crystal  space group  system  method  defect formation energy at mid-gap [eV]
AgMoO2(PO4)  P2_1/c  Ta_Mo defect, Wyckoff 4e, fractional coordinates (0.38, 0.6, 0.13), defect formation energy minimized over allowed chemical potentials  r2SCAN with HSE06 band edges  1.60
Cu4CdZnSn2S8  P-42m  Al_Zn defect, at the allowed chemical potentials that minimize its formation energy  r2SCAN with HSE06 band edges  0.43